Simulation summary

At the r²SCAN+rVV10 with HSE06 band edges level, a Co substitutional on Sb in antimonselite (Sb2Se3) (4c position, (x, y, z) = (0.36, 0.25, 0.96)) shows a no. of unpaired e⁻ (charge +1) of 3, a no. of unpaired e⁻ (charge 0) of 0.00, a no. of unpaired e⁻ (charge -1) of 3, a no. of unpaired e⁻ (charge -2) of 2 and a no. of unpaired e⁻ (charge -3) of 1.

According to r²SCAN with HSE06 band edges, a Zr-on-Si antisite defect in baghdadite (Ca3ZrSi2O9) (atomic position 4e: 0.17, 0.62, 0.68) has a no. of unpaired e⁻ (charge +3) of 1, a no. of unpaired e⁻ (charge +2) of 0.00, a no. of unpaired e⁻ (charge +1) of 1, a no. of unpaired e⁻ (charge 0) of 0.00, a no. of unpaired e⁻ (charge -1) of 1 and a no. of unpaired e⁻ (charge -3) of 1.

At the r²SCAN with HSE06 band edges level, a Sb substitutional on Sn in cubic Sr6SnO8 (Fm-3m, no. 225) (remark: further charges may be stable) shows a no. of unpaired e⁻ (charge +1) of 0.00 and a no. of unpaired e⁻ (charge 0) of 1.

At the r²SCAN with HSE06 band edges level, Al on Sn's site in rutile SnO2 (P42/mnm) (remark: further charges may be stable) shows a no. of unpaired e⁻ (charge +1) of 0.00, a no. of unpaired e⁻ (charge 0) of 1 and a no. of unpaired e⁻ (charge -1) of 0.00.